According to r²SCAN with HSE06 band edges, Zr substituting for Sc (Zr_Sc) in O4 Sc2 Zn1 [Fd-3m, #227] (in the growth that favours it most) (remark: further charges may be stable) has a ΔE_f(q = +1) with the Fermi energy at the VBM of -2.93 eV. According to r²SCAN with HSE06 band edges, Mg substituting for In (Mg_In) in Al2 In1 P3 [Cc, #9] (in the growth that favours it most) has a ΔE_f(q = +1) with the Fermi energy at the VBM of 2.14 eV, a ΔE_f(q = 0) with the Fermi energy at the VBM of 1.59 eV and a ΔE_f(q = -1) with the Fermi energy at the VBM of 1.65 eV. According to r²SCAN with HSE06 band edges, a native Ti interstitial (Ti_i) in Lu2 O11 Ti4 [C2/c, #15] (in the growth that favours it most) (remark: further charges may be stable) has a ΔE_f(q = +4) with the Fermi energy at the VBM of -13.09 eV, a ΔE_f(q = +3) with the Fermi energy at the VBM of -9.72 eV, a ΔE_f(q = +2) with the Fermi energy at the VBM of -6.11 eV, a ΔE_f(q = +1) with the Fermi energy at the VBM of -1.81 eV, a ΔE_f(q = 0) with the Fermi energy at the VBM of 2.20 eV and a ΔE_f(q = -1) with the Fermi energy at the VBM of 6.34 eV. According to r²SCAN with HSE06 band edges, interstitial H in Cu2MgSiTeSe3 [Cm] (in the growth that favours it most) has a ΔE_f(q = +1) with the Fermi energy at the VBM of 1.11 eV and a ΔE_f(q = -1) with the Fermi energy at the VBM of 2.37 eV. According to r²SCAN+rVV10 with HSE06 band edges, F substituting for Te (F_Te) in Al1 Ga1 Te3 [Cc, #9] (site 4a at 0.4 0.08 0.65, in the growth that favours it most) (remark: further charges may be stable) has a ΔE_f(q = +1) with the Fermi energy at the VBM of 1.26 eV, a ΔE_f(q = 0) with the Fermi energy at the VBM of 1.92 eV and a ΔE_f(q = -1) with the Fermi energy at the VBM of 2.51 eV. At the r²SCAN+rVV10 with HSE06 band edges level, Sr substituting for Rb (Sr_Rb) in Pt3 Rb2 S4 [Fmmm, #69] (in the growth that favours it most) (remark: further charges may be stable) shows a ΔE_f(q = +1) with the Fermi energy at the VBM of 0.70 eV. According to r²SCAN with HSE06 band edges, O vacancy in Al4SiO8 [C2/m] (site 4i at 0.36 0 0.54, in the growth that favours it most) (remark: further charges may be stable) has a ΔE_f(q = +2) with the Fermi energy at the VBM of -4.50 eV, a ΔE_f(q = +1) with the Fermi energy at the VBM of -0.59 eV and a ΔE_f(q = 0) with the Fermi energy at the VBM of 2.76 eV. At the r²SCAN with HSE06 band edges level, As vacancy in MgZn2(AsO4)2 [P21/c] (in the growth that favours it most) shows a ΔE_f(q = +3) with the Fermi energy at the VBM of 2.54 eV, a ΔE_f(q = +2) with the Fermi energy at the VBM of 2.58 eV, a ΔE_f(q = +1) with the Fermi energy at the VBM of 4.54 eV, a ΔE_f(q = 0) with the Fermi energy at the VBM of 6.52 eV, a ΔE_f(q = -1) with the Fermi energy at the VBM of 9.11 eV and a ΔE_f(q = -2) with the Fermi energy at the VBM of 11.90 eV. According to r²SCAN+rVV10 with HSE06 band edges, F on Se's site in CaAg2SiSe4 [I222] (in the growth that favours it most) has a ΔE_f(q = +1) with the Fermi energy at the VBM of 1.42 eV and a ΔE_f(q = -1) with the Fermi energy at the VBM of 1.86 eV. According to r²SCAN+rVV10 with HSE06 band edges, Li substituting for Mg (Li_Mg) in ordered Mg0.5Zn0.5Se [Pmc21, #26] (in the growth that favours it most) (remark: further charges may be stable) has a ΔE_f(q = 0) with the Fermi energy at the VBM of 0.98 eV and a ΔE_f(q = -1) with the Fermi energy at the VBM of 1.58 eV. According to r²SCAN with HSE06 band edges, a N vacancy (V_N) in B1 N3 Sr3 [P4/mmm, #123] (site 1c at 0.5 0.5 0, in the growth that favours it most) (remark: further charges may be stable) has a ΔE_f(q = +2) with the Fermi energy at the VBM of -1.26 eV, a ΔE_f(q = +1) with the Fermi energy at the VBM of -0.35 eV and a ΔE_f(q = 0) with the Fermi energy at the VBM of 0.97 eV. According to r²SCAN+rVV10 with HSE06 band edges, N on O's site in V2O5 [Cmcm] (site 8f at 0 0.25 0.57, in equilibrium with the phases into which the crystal would decompose) has a ΔE_f(q = +3) with the Fermi energy at the VBM of -1.80 eV, a ΔE_f(q = 0) with the Fermi energy at the VBM of 5.58 eV and a ΔE_f(q = -1) with the Fermi energy at the VBM of 7.68 eV. According to r²SCAN+rVV10 with HSE06 band edges, In vacancy in Ba2In5P5 [Pnma] (site 4c at 0.33 0.25 0.97, in the growth that favours it most) has a ΔE_f(q = -3) with the Fermi energy at the VBM of 2.75 eV. According to r²SCAN with HSE06 band edges, Ni substituting for Zr (Ni_Zr) in O8 Si1 Zr3 [I-42m, #121] (site 4d at 0 0.5 0.25, in the growth that favours it most) has a ΔE_f(q = -1) with the Fermi energy at the VBM of 4.11 eV, a ΔE_f(q = -2) with the Fermi energy at the VBM of 6.17 eV and a ΔE_f(q = -3) with the Fermi energy at the VBM of 11.54 eV. According to r²SCAN with HSE06 band edges, Si on Sb's site in AgCu2SbS4 [I-42m] (in the growth that favours it most) (remark: further charges may be stable) has a ΔE_f(q = -1) with the Fermi energy at the VBM of 0.59 eV. According to r²SCAN with HSE06 band edges, a P vacancy (V_P) in ordered ZnSnAs0.5P1.5 [C2, #5] (site 4c at 0.25 0.26 0.77, in the growth that favours it most) (remark: further charges may be stable) has a ΔE_f(q = 0) with the Fermi energy at the VBM of 1.35 eV and a ΔE_f(q = -1) with the Fermi energy at the VBM of 2.26 eV.